First-principles data

Ag2BeTe2 in Fdd2 | r2SCAN+rVV10 | magnetic moment 0.00 μB/formula unit
Ca2NiScPO3 in P4/nmm | r2SCAN meta-GGA | total magnetic moment 0.00 μB per formula unit
MgBe2N2 in P-3m1 | HSE06 hybrid DFT | net magnetic moment 0.00 μB/formula unit
ZnMnTe2 in P-4m2 | r2SCAN+rVV10 | magnetic moment per formula unit 0.00 μB
VSnS3Se in P3m1 | rVV10 (remark: another spin order may be lower) | net magnetic moment 1.05 μB/formula unit
ZrVN2 in P4/mmm | r2SCAN+SOC (remark: another spin order may be lower) | net moment per formula unit 2.16 μB
Ni4Ta4Ge7 in I4/mmm | DFT (PBE) | magnetic moment per formula unit 0.00 μB
RbLiNpBr6 in P-31c | r2SCAN+rVV10 | magnetic moment 0.00 μB/formula unit
NpSi3 in P4/mmm | WC | total spin moment 0.00 μB per formula unit
YScV2O6 in P-3m1 | DFT (PBE) (remark: another spin order may be lower) | total magnetic moment 3.21 μB/formula unit
Ba4Ru3O10 in Cmce | r2SCAN meta-GGA | net moment per formula unit 0.00 μB
NaZn(SO4)F in C2/c | r2SCAN+rVV10 | magnetic moment 0.00 μB per formula unit
TiBeSi2 in P4/nmm | r2SCAN meta-GGA | magnetic moment per formula unit 0.00 μB
hexagonal Laves phase MgCo2 | r2SCAN meta-GGA | total spin moment 3.2 μB per formula unit
SrZnO2 (strontium zinc oxide) in Pnma | r2SCAN meta-GGA | total spin moment 0.00 μB per formula unit
Mo3Fe2 in P4/mmm | BLYP (remark: another spin order may be lower) | net moment 3.67 μB/formula unit
NbAl2Co in Fmmm | r2SCAN meta-GGA (remark: another spin order may be lower) | total spin moment per formula unit 3.59 μB
Ba2BeN2 in C2/m | r2SCAN meta-GGA | magnetic moment per formula unit 0.00 μB
Ba4Hf2C2O7 in P4/nmm | r2SCAN meta-GGA | magnetic moment 0.00 μB per formula unit
Rb2CeMnO4 in P2/m | r2SCAN+U | total spin moment 0.00 μB per formula unit
Ca2ZnP2 in Pmmn | r2SCAN meta-GGA | magnetic moment 0.00 μB/formula unit
PbPt2S3 in P41212 | r2SCAN meta-GGA | net moment per formula unit 0.00 μB
CdBeTe2 in Pna21 | HSE06 hybrid DFT | net moment per formula unit 0.00 μB
MgYV2O6 in P21 | PBE+U (remark: another spin order may be lower) | net magnetic moment 3.0 μB per formula unit